We ran r2SCAN meta-GGA on BaIr2O5 (P-1, no. 2) and found that its net magnetization is 0.00 μ_B/atom.